First-principles data

At the rMS-RPBEl level, SrMnNiAs2 (I-4m2) shows a total magnetic moment per formula unit of 3.03 μB.
At the r2SCAN meta-GGA level, B2 C14 Ca1 (#42) shows a total magnetic moment of 0.00 μB/formula unit.
At the r2SCAN meta-GGA level, Li1 S2 Zr1 (#160) shows a net magnetic moment of 0.00 μB/formula unit.
According to HSE06 hybrid DFT, Be2 P2 Sr1 (#164) has a magnetic moment of 0.00 μB/formula unit.
At the r2SCAN+rVV10 level, Ag2 Hg1 Se2 Si1 Te2 (#5) shows a net moment per formula unit of 0.00 μB.
At the PBEsol+U level, Mg1 Mn1 Mo2 O8 (#3) (remark: another spin order may be lower) shows a total spin moment of 5.00 μB per formula unit.
At the DFT (PBE) level, B3 Ru2 Sc1 (#63) shows a magnetic moment of 0.00 μB/formula unit.
At the r2SCAN meta-GGA level, Cs3YAs2O6 (P-3m1) shows a M_tot per f.u. of 0.00 μB.
According to r2SCAN meta-GGA, Cu1 Ge1 Y1 (#194) has a M_tot per f.u. of 0.00 μB.
According to r2SCAN meta-GGA, Mn2Co2Ir2GaAl (P-4m2) has a net magnetic moment of 0.00 μB/formula unit.
According to HSEsol, K1 Na1 Sb2 Sn1 (#119) has a net magnetic moment of 0.00 μB per formula unit.
At the DFT-LDA level, Ba1 Mn1 S3 (#194) (remark: other calculations of this phase find no net moment) shows a total spin moment of 2.91 μB/formula unit.
According to DFT-LDA, Mn1 Se2 Te4 W2 (#156) (remark: not the ground state) has a M_tot per f.u. of 2.39 μB.
At the r2SCANh level, BaMgS2 (Fdd2) shows a net moment of 0.00 μB/formula unit.
At the HSE06 hybrid DFT level, Bi1 O4 Ru1 (#63) shows a magnetic moment of 0.00 μB/formula unit.
At the r2SCAN meta-GGA level, CsOCN (P4mm) shows a total spin moment of 0.00 μB per formula unit.